DFT results

Crystal & Space group & System & Method & Remark & Result & experiment \\
\hline
Au₃Y₂Zn₂ & No. 63 & - & r2SCAN & - & main component Vzz of the EFG tensor at Zn -4.25 ×10²¹ V/m²; EFG asymmetry (Zn) 0.20; Zn NQCC (absolute value) 12.5 MHz; highest NQR transition frequency for Zn 3.73 MHz & - \\
amorphous Mo₃B₂ & - & - & r2SCAN & a learned potential made the glass & harmonic phonon specific heat at 500 K 0.368 J/(g K); harmonic phonon specific heat at 600 K 0.378 J/(g K) & - \\
In₄Ir₂Y₅ (110) surface & No. 55 & top layer In, then Y and, on the other side, top layer 2 In, then YIr & r2SCAN & - & mean specific surface energy 1.23 J m-2; half the trace of the mean surface stress tensor (tensile positive) 0.6 N/m & - \\
Ba₃O₂Se₄Sr₃ & No. 5 & - & MACE-MPA-0+D3(BJ) (machine-learned potential) & without LO-TO splitting & ω_max(Γ) 248 cm-1 & - \\
rhombohedral lithium tantalate & No. 161 & diffusion of interstitial Au, +3 charge state & HSE06 & - & Em (3D) 1.86 eV & - \\
Sn₂Th & No. 63 & - & r2SCAN & - & modulus of elasticity in shear 42.7 GPa; Young's modulus E 108 GPa; Poisson's ratio σ 0.26; density 9.09 g/cm3; bulk modulus −V(∂P/∂V) 74.1 GPa; universal anisotropic index 0.95 & - \\
HfMo₂O₈ (hafnium molybdate) & No. 21 & - & HSE06 & - & total magnetic moment per atom 0.00 Bohr magnetons per atom & - \\
Ca₈IrSn₂ & No. 12 & - & r2SCAN & - & imaginary dielectric function ε2 (interband only) at 0.5 eV 21; imaginary dielectric function ε2 (interband only) at 0.75 eV 19; imaginary dielectric function ε2 (interband only) at 1 eV 20; imaginary dielectric function ε2 (interband only) at 1.25 eV 18; imaginary dielectric function ε2 (interband only) at 1.5 eV 15; imaginary dielectric function ε2 (interband only) at 2 eV 16 & - \\
1L HfSe₂ on a TiSe₂ electrode & - & - & r²SCAN+rVV10 with HSE06 band edges & this method failed a lab check: a barrier's change between two contacts, against spectra & ΦBn 0.671 eV; ΦBp 0.465 eV & - \\
Ge₂La₂Si & No. 12 & - & r2SCAN & - & formation energy per atom -0.81 eV atom⁻¹ & - \\
Ag₂GeHgS₄ & No. 7 & - & HSE06+SOC & - & ni at 900 K 2.9e+15 cm^-3 & - \\
In₂Li₂MgPd₂ & No. 166 & - & r2SCAN & - & mean atoms-in-molecules (AIM) charge on Li 0.85 e; mean atoms-in-molecules (AIM) charge on Mg 1.58 e; mean atoms-in-molecules (AIM) charge on Pd -1.37 e; mean atoms-in-molecules (AIM) charge on In -0.28 e & - \\
S₂Se₃Sr₆Te & No. 12 & - & r²SCAN and r²SCAN+rVV10 & - & clamped-ion dielectric permittivity ε(∞) 4.72; ionic part of the relative permittivity 6.06; refractive index n 2.17; optical anisotropy Δn 0.008; below-bandgap Fresnel reflectance 0.137; electronic polarizability αe 48.3 Å³ per formula unit & - \\
Y3Ni7Rh2 & R-3m & - & r2SCAN & - & local magnetic moment on Rh 0.49 μ_B & - \\
zinc-blende InP & F-43m & - & an independent-particle absorption spectrum (r²SCAN+rVV10, shifted to HSE06's gap) & - & threshold energy hν for an absorption coefficient of 1 per micron 1.46 eV; zero-frequency birefringence at the independent-particle level 0.000; polarization-dependent absorption edge shift 0.00 eV; independent-particle refractive index in the long-wavelength limit 3.02; ε∞ (IPA) 9.13; maximum theoretical power conversion efficiency (PCE) of a solar absorber layer 50 nm thick 12.2 % & refractive index = 3.1 (approximate), electronic permittivity = 9.52 (300 K) \\
LiBiO2(OH)2 & C2/c & (100) surface & r²SCAN+rVV10 & - & γ_surf 0.39 J m-2 & - \\
CuLaO₃Rb & No. 12 & - & r²SCAN+U & - & maximum spin moment within an atomic sphere 0.53 μ_B & - \\
O₈RhSr₄Ta & No. 65 & p-type conduction & HSE06+SOC & - & Seebeck coefficient at 600 K and a carrier concentration of 1e+18 cm⁻³ 750 uV/K; Seebeck coefficient at 600 K and a carrier concentration of 1e+19 cm⁻³ 552 uV/K; Seebeck coefficient at 600 K and a carrier concentration of 1e+20 cm⁻³ 354 uV/K; Seebeck coefficient at 600 K and a carrier concentration of 1e+21 cm⁻³ 157 uV/K & - \\
Ca₅MnSe₆ & No. 12 & - & HSE06 & - & calculated E_gap 2.97 eV & - \\
CuOTl & No. 63 & - & r²SCAN+U & - & calculated direct gap Eg^dir 1.87 eV; calculated energy gap including spin-orbit interaction 1.19 eV & - \\
Fe₄MnNb & No. 216 & - & r2SCAN & - & local magnetic moment on Nb -0.97 μ_B; local magnetic moment on Mn 3.67 μ_B; local magnetic moment on Fe 2.53 μ_B & - \\
Bi₂NiO₆Tl & No. 146 & - & r²SCAN+U & - & number of electrons in occupied 6p states per Bi atom 1.3; VBM-referenced center of mass of the occupied Bi 6p partial DOS -4.13 eV; number of electrons in occupied 3d states per Ni atom 8.2; VBM-referenced center of mass of the occupied Ni 3d partial DOS -3.16 eV; number of electrons in occupied 2p states per O atom 5.0; VBM-referenced center of mass of the occupied O 2p partial DOS -3.02 eV & - \\
CuSScSrTe₂ & No. 63 & - & r2SCAN & - & 44 component of the elastic stiffness tensor in Voigt notation 32.0 GPa; 55 component of the elastic stiffness tensor in Voigt notation 27.0 GPa; 66 component of the elastic stiffness tensor in Voigt notation 38.1 GPa & - \\
amorphous Si89B6Ca5 oxynitride with 68% N & - & - & r²SCAN+rVV10 & a learned potential made the glass & longitudinal sound speed cL 8.70 km/s; shear sound velocity 4.97 km/s & - \\